Computed values

Within PET-MAD-S 1.6 (machine-learned potential), Mo2WB6 (R-3m) is found to have a cell volume (hexagonal axes, Z = 3) of 238.1 Å³.

Within PBE, KNaBr3 (#167) is found to have a unit-cell volume (hexagonal axes, 30 atoms) of 1000 Å³.

ZrTiGe2Si2 (#3) was studied in MACE-MPA-0 (machine-learned potential), where its unit cell volume (12 atoms) equals 193.7 Å³.

Within PBEsol, Cd4GeSiO8 (#156) is found to have a volume of the conventional unit cell (14 atoms) of 189.6 Å³.

α-anhydrous borax was studied in revTPSS, where its unit cell volume equals 607.4 Å³ and its number of formula units Z equals 4.

Within PBEsol, Sc7O8 (#225) is found to have a unit cell volume (Z = 4) of 672.0 Å³.

sodium triselenide (#36) was studied in PBEsol, where its unit cell volume (Z = 4) equals 473.4 Å³.

Within r²SCAN, RhCu2Al3 (#42) is found to have a unit cell volume (24 atoms) of 330.7 Å³.